Calculated properties

Formula  Symmetry  System  Theory  Remark  Result
tetragonal SrYAu₂  No. 123  -  r²SCAN  -  average atomic basin volume of strontium from Bader analysis 20.0 Å3; average atomic basin volume of yttrium from Bader analysis 15.4 Å3; average atomic basin volume of gold from Bader analysis 33.0 Å3
hexagonal LaZrPd₄Al₂  No. 187  -  r²SCAN  -  lanthanum electric field gradient (Vzz) -14.0 ×10²¹ V/m²; lanthanum electric field gradient (EFG) asymmetry parameter 0.00; La quadrupolar coupling constant CQ (absolute value) 69.7 MHz; highest nuclear quadrupole resonance frequency of lanthanum 14.9 MHz; zirconium electric field gradient (Vzz) -6.08 ×10²¹ V/m²; zirconium electric field gradient (EFG) asymmetry parameter 0.00
monoclinic Sr₂PtAu  No. 11  -  r²SCAN  -  interband imaginary permittivity ε″ at 0.5 eV 5.8; interband imaginary permittivity ε″ at 0.75 eV 7.9; interband imaginary permittivity ε″ at 1 eV 8.3; interband imaginary permittivity ε″ at 1.25 eV 4.9; interband imaginary permittivity ε″ at 1.5 eV 9.1; interband imaginary permittivity ε″ at 2 eV 12
monoclinic LiClF₂  No. 12  -  HSE06+BSE  -  Eb (lowest direct exciton) 2.877 eV
triclinic C₁₄H₁₇ClN₂OS₂  No. 2  -  r2SCAN+rVV10  -  Cl quadrupolar coupling constant CQ (absolute value) 68.3 MHz; highest nuclear quadrupole resonance frequency of chlorine 34.2 MHz
monoclinic La₂ReOs₂B₅  No. 5  -  r²SCAN  -  product of resistivity and electron mean free path along the least favourable axis 69.6 ×10⁻¹⁶ Ω m²
NaGaAs  C2/m  at 3 GPa  PBEsol  without LO-TO splitting  highest Γ-point phonon frequency 273 1/cm
Ni(111) on Na2O(110) (antifluorite structure)  -  -  r2SCAN+rVV10 with HSE06 band edges  -  n-type barrier height 0.95 eV
rhombohedral Al₅N₂P₂As  No. 160  uniaxial [11̄00] strain of -2%  PBEsol  without LO-TO splitting  highest Γ-point phonon frequency 700 1/cm
trigonal YScAg₂Sn₂  No. 156  -  r²SCAN  -  Sn 5s PDOS per atom integrated over occupied states 1.4; Sn 5s-band center vs. EF (occupied states) -8.06 eV; Sn 5p PDOS per atom integrated over occupied states 3.4; Sn 5p-band center vs. EF (occupied states) -2.74 eV
BaAl2(P2O7)2  P-1  -  HSE06  -  calculated minimum direct band gap 7.56 eV; calculated band gap including spin-orbit coupling 7.48 eV
rhombohedral PtAu₃  No. 166  -  r²SCAN  -  Drude plasma energy ħΩ_p 7.22 eV; rms band velocity at the Fermi level 9.54 ×10⁵ m/s; electrical resistivity times electron MFP 9.28 ×10⁻¹⁶ Ω m²; ħω_p,min 6.72 eV; ħω_p (max) 7.45 eV; resistivity–mean free path product along the best axis 8.31 ×10⁻¹⁶ Ω m²
BiMnO4  I41md  -  r2SCAN+U  -  Mn 3d PDOS per atom integrated over occupied states 4.9; Mn 3d-band center vs. EF (occupied states) -4.12 eV; Bi 6s PDOS per atom integrated over occupied states 1.1; Bi 6s-band center vs. EF (occupied states) -10.16 eV; Bi 6p PDOS per atom integrated over occupied states 1.1; Bi 6p-band center vs. EF (occupied states) -5.49 eV
tetragonal CoGa₂Se₄ (001) surface  No. 82  outermost layer a half layer of Ga, subsurface 2 Se, from the bulk band edges  r²SCAN  -  VBM depth below vacuum 5.94 eV
hexagonal SrAu₅  No. 191  -  r²SCAN  -  ρ(300 K) 15.0 μΩ-cm
orthorhombic Ca₂Pd₅Au₅  No. 47  -  r²SCAN  -  C_abs/V of a small sphere in water (400–700 nm) 19 μm²/μm³; C_abs/V of a small sphere in water (700–1350 nm) 4.6 μm²/μm³